[SCAN+rVV10] rhombohedral RuNi2Si4 (space group R-3m): unit cell volume (hexagonal axes) = 274.7 Å³, number of atoms in the cell = 21, volume per atom = 13.08 Å³
[r2SCAN+rVV10] ScGaN2 (space group R-3m): cell volume V (hexagonal axes) = 124.5 Å³, number of formula units Z = 3
[PBEsol] ScBiO3 (space group P21/c): volume of the conventional unit cell = 274.2 Å³, number of atoms in the cell = 20, volume per atom = 13.71 Å³
[r2SCAN] TiTaMo2O6 (space group R3) (remark: doubtful: a missing or small moment may come from starting with too little spin, or none): unit-cell volume (hexagonal axes) = 325.6 Å³, number of formula units Z = 3
[EAM (force field)] orthorhombic ZrTa (space group Cmmm): volume of the conventional unit cell (4 atoms) = 81.02 Å³, volume per atom = 20.26 Å³
[PBEsol] tetragonal LiMg2Pt2Ge2 (space group P-4m2): volume of the conventional unit cell (Z = 1) = 114.1 Å³
[r2SCAN+U+rVV10] trigonal HgVSbCl6 (space group P312): cell volume = 299.7 Å³, number of formula units Z = 1
[r2SCAN+rVV10] hexagonal Nd3AgSiS7 (space group P63): conventional cell volume (Z = 2) = 524.4 Å³
[HSE06] tetragonal Cd4S2SeTe (space group P-4m2): unit-cell volume = 229.2 Å³, number of formula units Z = 1, volume per atom = 28.65 Å³
[GFN1-xTB (tight binding)] SnGe (space group F-43m): volume of the conventional unit cell = 226.3 Å³, number of formula units Z = 4
[r2SCAN+rVV10] rhombohedral TlPdBr3 (space group R-3c): unit cell volume (hexagonal axes) = 813.6 Å³, number of formula units Z = 6
[SevenNet-0 (machine-learned potential)] Hf4BP3 (space group Pm-3m): cell volume V = 135.7 Å³, number of atoms in the cell = 8, volume per atom = 16.96 Å³
[PBEsol] orthorhombic In2SnGeGa2Te6 (space group Amm2): cell volume V (24 atoms) = 660.0 Å³
[r2SCAN+rVV10] monoclinic AuGaHfO3 (space group P21/c): cell volume V = 949.0 Å³, number of formula units Z = 12, volume per atom = 13.18 Å³
[r2SCAN] BaSe2S (space group P-421m): unit cell volume = 225.1 Å³, number of formula units Z = 2, volume per atom = 28.14 Å³
[r2SCAN+rVV10] orthorhombic NbS3 (niobium trisulfide) (space group Cmcm): conventional cell volume (Z = 4) = 293.9 Å³
[r2SCAN+rVV10] PdGa2F8 (space group C2/m): cell volume V (22 atoms) = 252.6 Å³
[MS-B86bl] trigonal SiC (silicon carbide) (space group P3m1): unit cell volume (Z = 5) = 104.8 Å³
[vdW-DF3-opt2] orthorhombic Na2Ga2GeS6 (space group Fdd2): cell volume V = 2056 Å³, number of formula units Z = 8
[r2SCAN] monoclinic MnFeP2 (space group P21/m): unit cell volume = 94.64 Å³, number of formula units Z = 2
[PBEsol] Ta3Ge (space group P42/n): volume of the unit cell = 543.0 Å³, number of formula units Z = 8
[SevenNet-l3i5 (machine-learned potential)] trigonal Mg2PBr (space group P3m1): cell volume V (4 atoms) = 92.47 Å³
[r2SCAN+D4] C10H2I2O2S2 (space group P21/c): volume of the conventional unit cell = 588.4 Å³, number of atoms in the cell = 36
[PBEsol] FePt4PdP (space group P4/mmm): unit cell volume (Z = 1) = 102.2 Å³
[PET-OMAD-S (machine-learned potential)] orthorhombic Al5NP4 (space group Imm2): cell volume (20 atoms) = 359.5 Å³
[r2SCAN] monoclinic Ta4Pb4SeS7 (space group Cm): cell volume (32 atoms) = 711.3 Å³, volume per atom = 22.23 Å³
[LDA] monoclinic Sn2PbSi3Ge6 (space group Cm): unit-cell volume (Z = 2) = 574.6 Å³
[HSE06] monoclinic NaLiTiO3 (space group C2/m): unit cell volume = 237.6 Å³, number of formula units Z = 4, volume per atom = 9.900 Å³
[PBE] tetragonal CaCuN (space group P42/mmc): unit cell volume (Z = 2) = 92.94 Å³, volume per atom = 15.49 Å³
[GFN1-xTB (tight binding)] cubic TiRu7 (space group Fm-3m): conventional cell volume (32 atoms) = 454.1 Å³
[PET-OMAD-S (machine-learned potential)] cubic TiMo (space group Pm-3m): volume of the unit cell = 30.55 Å³, number of formula units Z = 1, volume per atom = 15.28 Å³
[PBEsol] rhombohedral NaTaO3 (sodium tantalum oxide) (space group R3c): cell volume V (hexagonal axes) = 355.7 Å³, number of atoms in the cell = 30